Simulation summary

inverse spinel CoGa2O4 (space group Imma) by AM05 => unit cell volume 284.5 Å³, number of formula units Z 4
PtLi2In (space group P4/mmm) by mBEEF => unit cell volume (Z = 1) 61.13 Å³, volume per atom 15.28 Å³
NbS5V (space group P2_1/m) by r2SCAN+rVV10 => unit cell volume (14 atoms) 264.6 Å³, volume per atom 18.90 Å³
BeCd2Te3 (space group Imm2) by DFT (PBEsol) => unit cell volume 354.7 Å³, number of atoms in the cell 12
W2Zr (space group Fd-3m) by DFT (r2SCAN) => unit cell volume (Z = 8) 444.5 Å³, volume per atom 18.52 Å³
AgBa2La (space group P4mm) by DFT (r2SCAN) => unit cell volume 172.0 Å³, number of formula units Z 1, volume per atom 42.99 Å³
CoFe2Pt3 (space group P2/m) by EAM (force field) => unit cell volume (6 atoms) 77.01 Å³
Mo2Ti (space group Fd-3m) by HSEsol => unit cell volume (Z = 8) 389.0 Å³
HgSbTe3Tl (space group Cmc2_1) by r2SCAN+rVV10 => unit cell volume 769.9 Å³, number of formula units Z 4
Cl2Sn (space group C2/m) by rVV10 => unit cell volume (Z = 6) 499.1 Å³
Mo (space group Fm-3m) by EAM (force field) => unit cell volume (4 atoms) 69.90 Å³
HfSi4Ta2Zr (space group Pmm2) by DFT (PBEsol) => unit cell volume 133.0 Å³, number of formula units Z 1
ordered Zr0.5Ti0.5O2 (space group P2_1) by MACE-MPA-0 (machine-learned potential) => unit cell volume 133.4 Å³, number of atoms in the cell 12
ordered Sn0.5Si0.5ZrO4 (space group Cmm2) by DFT (PBEsol) => unit cell volume 270.3 Å³, number of atoms in the cell 24
cubic perovskite SrNbO3 (space group Pm-3m) by PET-OMat-S (machine-learned potential) => unit cell volume 68.38 Å³, number of atoms in the cell 5
chalcopyrite As2CdGe (space group I-42d) by rVV10 => unit cell volume (Z = 4) 428.5 Å³, volume per atom 26.78 Å³
Sc10CrBi5 (space group I422) by DFT (PBE) => unit cell volume (32 atoms) 769.3 Å³
H4Mg3O5 (space group P-3m1) by vdW-DF-cx => unit cell volume (Z = 1) 100.6 Å³, volume per atom 8.380 Å³
CdS3Zn2 (space group I-4m2) by MACE-MPA-0 (machine-learned potential) => unit cell volume 264.9 Å³, number of atoms in the cell 12
Al3Au2HfPtTiZr (space group Pm) by DFT (r2SCAN) => unit cell volume 157.5 Å³, number of formula units Z 1
As3Ga6P2Sb (space group P3m1) by PET-MAD-S 1.6 (machine-learned potential) => unit cell volume 274.7 Å³, number of atoms in the cell 12, volume per atom 22.89 Å³
Bi2Pd15Y3 (space group P4/mmm) by DFT (r2SCAN) => unit cell volume 343.6 Å³, number of formula units Z 1, volume per atom 17.18 Å³
AlIn5N6 (space group P3m1) by GFN1-xTB (tight binding) => unit cell volume 198.4 Å³, number of formula units Z 1
FO7Ta3 (space group Cmmm) by r2SCAN+rVV10 => unit cell volume (Z = 2) 310.6 Å³
Ge2InLa2 (space group P4/mbm) by DFT (r2SCAN) => unit cell volume (10 atoms) 265.5 Å³, volume per atom 26.55 Å³
CaO3Pd (space group Cmcm) by PET-OMAD-S (machine-learned potential) => unit cell volume (Z = 4) 221.3 Å³
As2Nb (space group C2/m) by PET-OMat-S (machine-learned potential) => unit cell volume 222.9 Å³, number of formula units Z 4
InSSeTl (space group P4/mmm) by PET-OMat-S (machine-learned potential) => unit cell volume 102.8 Å³, number of formula units Z 1
ordered In0.5Ga0.5AlO3 (space group R3) by DFT (r2SCAN) => unit cell volume (hexagonal axes) 308.0 Å³, number of atoms in the cell 30
Co4Fe6Mn3Ni2 (space group P-1) by PET-OMat-S (machine-learned potential) => unit cell volume 161.7 Å³, number of atoms in the cell 15
cubic perovskite BaO3Os by DFT (r2SCAN) => unit cell volume 65.30 Å³, number of atoms in the cell 5, volume per atom 13.06 Å³
Zr2SiGeO8 (space group I-4m2) by DFT (r2SCAN) => unit cell volume 273.4 Å³, number of atoms in the cell 24